{"formula": "TaW4Ru4", "sg": "I4/mmm", "xc": "DFT (PBEsol)", "volume [Å³/atom]": 15}
{"formula": "Ca4CrN4", "sg": "P-1", "xc": "r2SCAN meta-GGA", "electron density of states mass [m_e]": 1.2, "effective density of conduction states at 300 K [per cm³]": 3.4e+19, "distance to the next conduction band of its spin [eV]": 0.08, "hole mass [m_e]": 5.7, "hole density of states mass [m_e]": 7.1, "effective density of valence states at 300 K [per cm³]": 4.7e+20}
{"formula": "BaUNpS6", "sg": "P-31c", "xc": "r2SCAN+rVV10", "energy above hull [meV/atom]": 120, "cohesive energy [eV/atom]": 5.22, "density [g/cm³]": 5.06, "formation energy with spin-orbit coupling [eV/atom]": -1.724}
{"formula": "TaSi3C4", "sg": "Amm2", "case": "at 3 GPa", "xc": "DFT-LDA", "density of states within about 0.2 eV of the Fermi level [states/eV per atom]": 0.257}
{"formula": "Dy4Ni3Ga", "sg": "Pmm2", "xc": "r2SCAN meta-GGA", "bulk modulus [GPa]": 79}
{"formula": "Fe14AlSi", "sg": "P4/mmm", "xc": "r2SCAN + SOC", "magnetic anisotropy constant [MJ/m³]": 0.084, "magnetic anisotropy energy [meV per magnetic atom]": 0.0070, "spin magnetisation [T]": 2.20}
{"formula": "BaCu2Ga", "sg": "Pmmn", "xc": "r2SCAN meta-GGA", "daylight through a 10 nm film [%]": 37, "width of hyperbolic range [eV]": 0.19, "mean interband ε2 from 800 to 2500 nm": 26}
{"formula": "Cu3Zn2Al2", "sg": "R-3m", "xc": "r2SCAN meta-GGA", "interband ε2 (0.5 eV)": 61, "interband ε2 (0.75 eV)": 30, "interband ε2 (1 eV)": 15, "interband ε2 (1.25 eV)": 7.7, "interband ε2 (1.5 eV)": 5.3, "interband ε2 (2 eV)": 9.8}
{"formula": "ordered Ba2.5Sr0.5Au2", "sg": "C2/m", "xc": "r2SCAN meta-GGA", "shear modulus [GPa]": 9.2, "Young's modulus [GPa]": 23.8, "Poisson ratio": 0.30, "density [g/cm³]": 6.00, "hydrostatic bulk modulus [GPa]": 19.3, "universal anisotropy index": 0.56}
{"formula": "Zr2BC", "sg": "Cmcm", "xc": "MS1", "theoretical band gap [eV]": 0.0}
{"formula": "Y4AgSe2S", "sg": "P2/m", "xc": "r2SCAN meta-GGA", "states at the Fermi level [per eV per atom]": 0.60}
{"formula": "a-Si0.76Al0.17Zr0.07OxNy (N/(N+O) = 0.73)", "xc": "r2SCAN with HSE06's shift", "remark": "a learned potential made the glass", "theoretical Tauc gap [eV]": 3.704, "refractive index at 633 nm": 1.995}